compound	space group	method	remark	undoped Seebeck coefficient (c, 300 K) [μV/K]	undoped Seebeck coefficient (c, 600 K) [μV/K]	undoped Seebeck coefficient (c, 900 K) [μV/K]
orthorhombic ZnInON	Pmc21	r²SCAN + SOC	The undoped crystal's own electrons and holes change the coefficient by 10 μV/K or more up to 10¹⁸ per cm³ at 300 K, up to 10¹⁹ at 600 K and up to 10²⁰ at 900 K, and the second set's often at heavier doping and lower temperature too. Those values, of which some even have their sign reversed, hang on the gap, and on giving electrons and holes the same relaxation time. r2SCAN usually makes a gap too narrow. HSE06 gives these bands a gap of 1.10 eV	-281	-169	-145